Calculated properties

| Compound | Symmetry | System | Method | Remark | Highest stable q [e] | Minimum stable charge [e] |
|---|---|---|---|---|---|---|
| rutile SnO2 | P42/mnm | Ga on Sn's site next to Ta on Sn's site | HSE06 hybrid DFT | shallow levels aren't counted | 1 | 0 |